{"formula": "F8 H2 Mn5", "sg": "Pbcn", "xc": "r2SCAN+U", "rigidity modulus [GPa]": 25, "tensile modulus [GPa]": 68}